| Crystal | Symmetry | Method | Result |
|---|---|---|---|
| Na2Nb2Si3O12 | P213 | r²SCAN | mass per unit volume 3.24 g/cm3; cohesive energy 6.15 eV atom⁻¹ |
| RbCu2F5 | C2/c | r2SCAN+rVV10 | mass per unit volume 4.51 g/cm3; energy above the convex hull of competing phases 31 meV per atom; cohesive energy 3.87 eV atom⁻¹ |
| IrTe2Cl | Pca21 | r2SCAN+rVV10 | mass per unit volume 8.10 g/cm3; energy above the convex hull of competing phases -70 meV per atom; cohesive energy 4.04 eV atom⁻¹ |
| PbGe4SiTe6 | P3m1 | r2SCAN+rVV10 | mass per unit volume 6.41 g/cm3; energy above the convex hull of competing phases 88 meV per atom; cohesive energy 3.32 eV atom⁻¹ |